Computed values

| compound | symmetry | functional | remark | total magnetic moment [μB/formula unit] |
|---|---|---|---|---|
| L12-ordered CoPd<sub>3</sub> | - | PBE | - | 3.19 |
| Na<sub>7</sub>EuBe<sub>8</sub>SiO<sub>4</sub>(AsO<sub>4</sub>)<sub>7</sub> | C2 | r²SCAN | the magnetic order is undecided | 7.00 |